First-principles data

When BaTa2O6 (barium metatantalate) in Pbam is calculated with r2SCAN, the c_v at 298 K is 0.292 J/(g K).

When ordered Ba0.5Ca0.5Te2 in P4/nbm is calculated with r2SCAN+rVV10, the c_v at 298 K is 0.213 J/(g K).

We ran r2SCAN+U on CrSO4·3H2O in Cc and found that its c_v at 298 K is 0.953 J/(g K).

When AlOF (aluminium oxyfluoride) in Pnma is calculated with r2SCAN, the c_v at 298 K is 0.823 J/(g K).

We ran r2SCAN on IrVGe in F-43m and found that its c_v at 298 K is 0.217 J/(g K).

When Na2Cd(SeO4)2·2H2O in P21/c is calculated with r2SCAN, the c_v at 298 K is 0.646 J/(g K).

When La2GeO4(CO3) in P-1 is calculated with r2SCAN, the c_v at 298 K is 0.412 J/(g K).

We ran r2SCAN on Zr3Ca5F22 in P21212 and found that its c_v at 298 K is 0.709 J/(g K).

When TaLiO2 in P63/mmc is calculated with r2SCAN, the c_v at 298 K is 0.341 J/(g K).

When ordered AuIn0.5Ga0.5O3 in C2/c is calculated with r2SCAN, the c_v at 298 K is 0.284 J/(g K).

When Ru2MnBa3O9 in P-3m1 is calculated with r2SCAN+U, the c_v at 298 K is 0.379 J/(g K).

When Y3SbO3 in C2/m is calculated with r2SCAN, the c_v at 298 K is 0.345 J/(g K).